| crystal | space group | system | theory | remark | result |
|---|---|---|---|---|---|
| TaVRu2 | Fm-3m | double counting: fixed, bands: r2scan, kelvin: 600 | r2SCAN+DMFT at 600 K with a fixed double counting | - | share of the density of states projected onto magnetic ions at the poorer gap edge in dynamical mean-field theory (0 if there is no gap or a wide band sets it) 0.00 % |
| I4/mmm Pa(101) on top of C2/c Bi2Ti4O11(100) | - | - | r2SCAN+rVV10 | this method failed a lab check: work of separation | work of interfacial separation 2.75 J m-2 |
| Pt2Sn3 | P63/mmc | - | r2SCAN | - | √⟨u_c²⟩ of Pt at 298 K 0.078 angstrom; rms thermal displacement of Pt atoms normal to the c axis at 298 K 0.097 angstrom; √⟨u_c²⟩ of Sn at 298 K 0.087 angstrom; rms thermal displacement of Sn atoms normal to the c axis at 298 K 0.088 angstrom |
| PtBe5 | F-43m | - | r2SCAN | - | mean atomic volume 8.8 Å^3/atom |